formula	space group	theory	thermal pressure slope ∂Pth/∂T along a at 300 K [MPa/K]	thermal pressure coefficient along the b axis at 300 K [MPa/K]	c-axis thermal pressure coefficient at 300 K [MPa/K]
BaGa4O7	Pmn2_1, No. 31	r2SCAN	0.45	0.82	1.2
TiSn3O8	Immm, No. 71	r2SCAN	3.4	2.2	2.8
Mg2SnSiN4	I-42m, No. 121	r2SCAN	1.9	1.9	2.0
chalcopyrite silver aluminium diselenide	I-42d, No. 122	r2SCAN	1.3	1.3	0.88